ScMg3Co8 [P3m1] by r2SCAN => plasma frequency 4.43 eV, rms Fermi velocity ⟨v_F²⟩^(1/2) 3.71 ×10⁵ m/s, λ × ρ0 11.5 ×10⁻¹⁶ Ω m², minimum plasma energy ħω_p 4.15 eV, ħω_p (max) 4.56 eV, ρ0λ along the best axis 10.6 ×10⁻¹⁶ Ω m²